compound  symmetry  functional  remark  result
Ti₁₁IrO₂₄  P2, No. 3  r2SCAN+U  -  volume of the conventional unit cell (36 atoms) 371.2 Å³
ZnPbTe2  P-4m2  r2SCAN meta-GGA  -  volume of the conventional unit cell 148.2 Å³; number of formula units Z 1; volume per atom 37.06 Å³
Sr2ScNpO6  P21/c  r2SCAN meta-GGA  -  volume of the conventional unit cell 284.6 Å³; number of atoms in the cell 20; volume per atom 14.23 Å³
BeB₁₂C₂  R3̄m, No. 166  GGA-PBEsol  -  volume of the conventional unit cell (hexagonal axes) 332.5 Å³; number of atoms in the cell 45
skutterudite NiSb₃  -  GGA-PBEsol  -  volume of the conventional unit cell (Z = 8) 756.0 Å³; volume per atom 23.63 Å³
Cs₈Mg₄(TeO₄)(SeO₄)₇·24H₂O  P1, No. 1  r2SCAN meta-GGA  -  volume of the conventional unit cell 1544 Å³; number of atoms in the cell 124
ordered Mg₀.₆Cd₀.₄Se  R3̄m, No. 166  MACE-MPA-0 (machine-learned potential)  -  volume of the conventional unit cell (hexagonal axes) 661.1 Å³; number of atoms in the cell 30; volume per atom 22.04 Å³
CsScTe₂  C2/c, No. 15  r2SCAN meta-GGA  -  volume of the conventional unit cell 741.8 Å³; number of formula units Z 4; volume per atom 46.36 Å³
KLiTa2O6  R3  SevenNet-l3i5 (machine-learned potential)  -  volume of the conventional unit cell (hexagonal axes) 386.4 Å³; number of formula units Z 3
VW₃Si₈  Immm, No. 71  GGA-PBE  -  volume of the conventional unit cell 323.4 Å³; number of atoms in the cell 24; volume per atom 13.47 Å³
δ′-NbN  P63/mmc  r2SCAN meta-GGA  -  volume of the conventional unit cell 42.45 Å³; number of formula units Z 2
La₂FeScO₆  R3̄, No. 148  GGA-PBE  not the ground state  volume of the conventional unit cell (hexagonal axes) 389.6 Å³; number of atoms in the cell 30